First-principles data

C12H13CdNO6S2 in P2_1 was studied in DFT-HSE06, where its calculated energy band gap equals 4.96 eV. Within DFT-r2SCAN, ordered InAs0.8Sb0.2 in I-4 (remark: doubtful: the gap is so narrow that the bands may be crossed or inverted) is found to have a calculated energy band gap of 0.04 eV. Within PBE0, ordered GaP0.25As0.5Sb0.25 in I-4 is found to have a calculated energy band gap of 1.75 eV. HgK2SiTe4 in I-42m (+1.5% strain along the [001] axis, no transverse cell relaxation) was studied in MVS, where its calculated energy band gap equals 1.66 eV. SnBa2Te2S2 in P2_1/m was studied in DFT-HSE06, where its calculated energy band gap equals 1.40 eV. Within r²SCAN+rVV10, HoPm2Tl3Se6 in C2/m (remark: 4f levels left out) is found to have a calculated energy band gap of 1.37 eV. Within r²SCAN+rVV10, C36H34N4O4 in P-1 is found to have a calculated energy band gap of 1.40 eV. V6CuNi in Pm-3 was studied in DFT-HSE06, where its calculated energy band gap equals 0.00 eV. Within r²SCAN+D3(BJ)-ATM, RuKO3 in P2_1/c (biaxial ε_∥ = +0.5%, (001) plane) is found to have a calculated energy band gap of 0.88 eV. InTi4Sb in C2/m was studied in DFT-r2SCAN, where its calculated energy band gap equals 0.00 eV. Within mTASK, ZnC2N2S2 in C2/c is found to have a calculated energy band gap of 3.56 eV. GaCu4Mg3 in I4/mmm was studied in r²SCAN+SOC, where its calculated energy band gap equals 0.00 eV.